| crystal | symmetry | functional | net moment [μB/atom] |
|---|---|---|---|
| OsScKO$_{6}$ | F$\bar{4}$3m | DFT (r2SCAN) | 0.00 |